First-principles data

Bi2LaNa3S6 (C2/m); DFT-r2SCAN; formation energy: -1.30 eV per atom
TiGe2F9 (P-1); DFT-r2SCAN; formation energy: -2.87 eV per atom
Pt2Cu5Au2 (C2/m); DFT-r2SCAN; formation energy: -0.10 eV per atom
PtPdZrSi2 (I-4m2); TPSS (remark: doubtful: it includes the strain energy of another functional's geometry); formation energy: -0.84 eV per atom
Ca3Be2Cu2As4 (P-3m1); vdW-DF-cx (remark: doubtful: it includes the strain energy of another functional's geometry); formation energy: -0.73 eV per atom
Sn4Ni2Co (R-3m); DFT-PBEsol; formation energy: -0.20 eV per atom
A15-type V3Ge; RPBE; formation energy: -0.32 eV per atom [measured: formation enthalpy -0.3659 eV/atom (cubic, 298 K)]
Mg2Pb3S3Se2 (R3m); PET-MAD-S 1.6 (machine-learned potential); formation energy: -1.01 eV per atom